[HSE06] low quartz (silicon dioxide), Si-site P next to Si-site P: net spin moment (charge +2) = 0 μB
[HSE06] HfZrO4 (space group Pc), W on Hf's site next to a vacancy of Hf, an ordered alloy (remark: W_Hf–v_Hf(-5) may not be converged; W_Hf–v_Hf can rearrange into a lower defect; a level of W_Hf–v_Hf may be missing): net spin moment (charge -5) = 3 μB
[HSE06] zinc-blende GaAs (space group F-43m), B on Ga's site next to S on As's site: net spin moment (charge +1) = 0 μB, net spin moment (charge 0) = 1 μB
[HSE06] α-aluminum oxide, O vacancy defect next to O-site Cl: net spin moment (charge +3) = 0 μB, net spin moment (charge +2) = 1 μB, net spin moment (charge +1) = 0 μB, net spin moment (charge 0) = 1 μB